Computed values

We ran r²SCAN+rVV10 with HSE06 band edges on YH2(111) [Fm-3m]/Al2O3(0001) [R-3c] (remark: this method failed a lab check: a barrier's change between two metals on one substrate) and found that its electron barrier height is 3.82 eV and its hole barrier height is 4.38 eV. When amorphous Mg0.8Sc0.2O1.1 on Si is calculated with r²SCAN with hybrid band edges (remark: a learned potential made the glass; this method failed its lab check), the CBO (Mg0.8Sc0.2O1.1 − Si) is 1.585 eV and the VBO (Si − Mg0.8Sc0.2O1.1) is 3.127 eV. We ran r²SCAN+rVV10 with HSE06 band edges on Zn(0001) [P6_3/mmc]/LaTaO4(001) [P2_1/c] (remark: this method failed a lab check: a barrier's change between two metals on one substrate) and found that its electron barrier height is 0.94 eV and its hole barrier height is 4.06 eV. When Cu(110) [Fm-3m]/AgAlTe2(110) [I-42d] is calculated with r²SCAN+rVV10 with HSE06 band edges (remark: this method failed a lab check: a barrier's change between two metals on one substrate), the electron barrier height is 0.942 eV and the hole barrier height is 1.02 eV.